Simulation summary

crystal & symmetry & method & remark & net magnetisation [μB per formula unit] \\
\hline
Rb2GeTeO6 & P-31c & r2SCAN & - & 0.00 \\
CsNbWO6 & Ima2 & r2SCAN & - & 0.00 \\
hexagonal VHf & P-6m2 & PBE & another spin order may be lower & 1.08 \\
Pb2FeNbO6 & P4/mmm & PBEsol & another spin order may be lower & 3.34 \\
NdDy3 & P63/mmc & r2SCAN+rVV10 & 4f moments left out & 0.00 \\
orthorhombic Ru2Ta & Pnma & r2SCAN+rVV10 & - & 0.00 \\
monoclinic Fe9Cd3O16 & Pm & r2SCAN+U & - & 0.00 \\
AgNi & P3m1 & vdW-DF-cx & another spin order may be lower & 0.51 \\